{"compound": "BiSn12Pt4", "space_group": "Im-3, cubic", "method": "r2SCAN", "principal EFG component Vzz at the Sn site [×10²¹ V/m²]": 16.0, "tin electric field gradient (EFG) asymmetry parameter": 0.96, "principal EFG component Vzz at the Bi site [×10²¹ V/m²]": 0.00}